Task: estimate the r2SCAN+U result for CaNi2Fe(PO4)3 [#74].
Answer: bulk modulus K 122 GPa